First-principles data

compound & symmetry & theory & result \\
\hline
Mo$_{3}$VS$_{8}$ & P$\bar{6}$m2 & rev-vdW-DF2 & unit cell volume (Z = 1) 211.8 Å³ \\
Ti$_{3}$WCo$_{2}$ & P4/mmm & r2SCAN+rVV10 & unit cell volume (Z = 1) 82.96 Å³; volume per atom 13.83 Å³ \\
K(H2S)(SeH) & Cm & DFT-HSE06 & unit cell volume 267.0 Å³; number of atoms in the cell 12 \\
Na$_{2}$Mg$_{2}$PSb & P4mm & PET-MAD-S 1.6 (machine-learned potential) & unit cell volume (6 atoms) 145.1 Å³; volume per atom 24.18 Å³ \\
ZrMoP & P$\bar{6}$2m & CHGNet 0.3.0 (machine-learned potential) & unit cell volume (9 atoms) 145.4 Å³ \\
Ge$_{3}$Hf$_{3}$N$_{8}$ & P$\bar{6}$ & DFT (LDA) & unit cell volume 199.7 Å³; number of formula units Z 1 \\
inverse trirutile V$_{2}$WO$_{6}$ & - & DFT-r2SCAN & unit cell volume (18 atoms) 189.4 Å³ \\
Zn$_{3}$Ga$_{3}$Si$_{2}$TaO$_{14}$ & P321 & DFT-r2SCAN & unit cell volume (Z = 1) 255.1 Å³; volume per atom 11.09 Å³ \\
NiIr$_{2}$Zn & C2/m & DFT-r2SCAN & unit cell volume (Z = 2) 106.1 Å³ \\
Bi$_{4}$Te$_{3}$S$_{3}$ & Pm & DFT-PBE & unit cell volume 330.2 Å³; number of atoms in the cell 10; volume per atom 33.02 Å³ \\
BiSbTe$_{3}$ & Cm & SevenNet-0+D3(BJ) (machine-learned potential) & unit cell volume (30 atoms) 973.4 Å³ \\
BiIn2GaS6 & R3 & SevenNet-0 (machine-learned potential) & unit cell volume (hexagonal axes, 30 atoms) 688.4 Å³ \\
Sc$_{3}$Ir$_{2}$Sn & P4/mmm & SevenNet-0 (machine-learned potential) & unit cell volume (Z = 1) 114.3 Å³; volume per atom 19.05 Å³ \\
ScH$_{2}$ & Cmce & DFT-PBE & unit cell volume (12 atoms) 107.2 Å³ \\
In$_{3}$AlAsP$_{3}$ & Pmm2 & DFT-r2SCAN & unit cell volume 199.6 Å³; number of formula units Z 1 \\
Mg$_{6}$Pd$_{3}$Ag & P2$_{1}$/m & DFT-r2SCAN & unit cell volume 343.4 Å³; number of atoms in the cell 20 \\